Simulation summary

Task: estimate the DFT-r2SCAN result for Cs2NaVO4 (P21/m) (at 300 K).
Answer: median mean free path of heat carriers 13 nm, median phonon group velocity (heat-carrying modes) 1.9 km/s and thermal-conductivity-weighted median phonon lifetime 6.8 ps

Task: estimate the r²SCAN+rVV10 result for NdRbSe2 (R-3m) (300 K).
Answer: median mean free path of heat carriers 17 nm, median phonon group velocity (heat-carrying modes) 1.7 km/s and thermal-conductivity-weighted median phonon lifetime 9.8 ps

Q: What does DFT-r2SCAN give for SrSi2B2O8 (Pnma) (at 300 K)?
A: The median mean free path of heat carriers is 37 nm, the median phonon group velocity (heat-carrying modes) is 3.7 km/s and the thermal-conductivity-weighted median phonon lifetime is 9.3 ps.

Task: estimate the DFT-r2SCAN result for xenotime thulium phosphate (600 K).
Answer: median mean free path of heat carriers 35 nm, median phonon group velocity (heat-carrying modes) 3.4 km/s and thermal-conductivity-weighted median phonon lifetime 11 ps

Q: What does r²SCAN+rVV10 give for Al5AgTe8 (P-42m) (300 K)?
A: The median mean free path of heat carriers is 33 nm, the median phonon group velocity (heat-carrying modes) is 1.5 km/s and the thermal-conductivity-weighted median phonon lifetime is 21 ps.

Task: estimate the r²SCAN+rVV10 result for Th2Rb2S5 (Cmce) (600 K).
Answer: median mean free path of heat carriers 14 nm, median phonon group velocity (heat-carrying modes) 2.2 km/s and thermal-conductivity-weighted median phonon lifetime 6.1 ps

Q: What does DFT-r2SCAN give for zinc gallium selenide (ZnGa2Se4) (P-42m) (300 K)?
A: The median mean free path of heat carriers is 86 nm, the median phonon group velocity (heat-carrying modes) is 2.1 km/s and the thermal-conductivity-weighted median phonon lifetime is 37 ps.

Task: estimate the r²SCAN+rVV10 result for silicon monoselenide (SiSe) (Cmc2_1) (300 K).
Answer: median mean free path of heat carriers 26 nm, median phonon group velocity (heat-carrying modes) 3.1 km/s and thermal-conductivity-weighted median phonon lifetime 9.2 ps

Task: estimate the r²SCAN+rVV10 result for Sn2Ba3S7 (P2_1/c) (300 K).
Answer: median mean free path of heat carriers 14 nm, median phonon group velocity (heat-carrying modes) 1.9 km/s and thermal-conductivity-weighted median phonon lifetime 6.7 ps

Task: estimate the DFT-r2SCAN result for NbYbSr2O6 (P2_1/c) (300 K).
Answer: median mean free path of heat carriers 22 nm, median phonon group velocity (heat-carrying modes) 2.8 km/s and thermal-conductivity-weighted median phonon lifetime 7.8 ps

Q: What does DFT-r2SCAN give for MgP (P4_2/mnm) (600 K)?
A: The median mean free path of heat carriers is 33 nm, the median phonon group velocity (heat-carrying modes) is 3.5 km/s and the thermal-conductivity-weighted median phonon lifetime is 8.6 ps.

Q: What does DFT-r2SCAN give for Ba3Si6O9N4 (P3) (600 K)?
A: The median mean free path of heat carriers is 13 nm, the median phonon group velocity (heat-carrying modes) is 2.7 km/s and the thermal-conductivity-weighted median phonon lifetime is 4.5 ps.

Q: What does r²SCAN+rVV10 give for thorium triselenide (ThSe3) (P2_1/m) (600 K)?
A: The median mean free path of heat carriers is 16 nm, the median phonon group velocity (heat-carrying modes) is 1.4 km/s and the thermal-conductivity-weighted median phonon lifetime is 9.7 ps.

Q: What does DFT-r2SCAN give for D022 titanium trialuminide (300 K)?
A: The median mean free path of heat carriers is 39 nm, the median phonon group velocity (heat-carrying modes) is 3.8 km/s and the thermal-conductivity-weighted median phonon lifetime is 10 ps.

Q: What does DFT-r2SCAN give for Ba(N3)Cl (P21/m) (at 300 K)?
A: The median mean free path of heat carriers is 13 nm, the median phonon group velocity (heat-carrying modes) is 2.1 km/s and the thermal-conductivity-weighted median phonon lifetime is 5.7 ps.

Q: What does DFT-r2SCAN give for ordered Mg2.5Zn0.5N2 (Pmmn) (600 K)?
A: The median mean free path of heat carriers is 14 nm, the median phonon group velocity (heat-carrying modes) is 4.0 km/s and the thermal-conductivity-weighted median phonon lifetime is 3.0 ps.

Q: What does r²SCAN+U give for K2Mn3H4P4O12 (R-3m) (300 K)?
A: The median mean free path of heat carriers is 11 nm, the median phonon group velocity (heat-carrying modes) is 2.9 km/s and the thermal-conductivity-weighted median phonon lifetime is 3.3 ps.

Q: What does DFT-r2SCAN give for Rb2PtC2 (P-3m1) (at 600 K)?
A: The median mean free path of heat carriers is 7.4 nm, the median phonon group velocity (heat-carrying modes) is 6.0 km/s and the thermal-conductivity-weighted median phonon lifetime is 1.2 ps.

Q: What does DFT-r2SCAN give for δ′-strontium metasilicate (P2_1/c) (300 K)?
A: The median mean free path of heat carriers is 23 nm, the median phonon group velocity (heat-carrying modes) is 3.0 km/s and the thermal-conductivity-weighted median phonon lifetime is 6.6 ps.

Task: estimate the DFT-r2SCAN result for chalcopyrite BeSiAs2 (I-42d) (300 K).
Answer: median mean free path of heat carriers 380 nm, median phonon group velocity (heat-carrying modes) 3.2 km/s and thermal-conductivity-weighted median phonon lifetime 110 ps